DFT results

HgBe2Te3 (Imm2) by SG4 → lowest ω_opt(Γ) (< 0 if imaginary) 36.61 1/cm
Pb5SSeTe3 (R3m) by HSE06 → average volume per atom 42.1 Å³/atom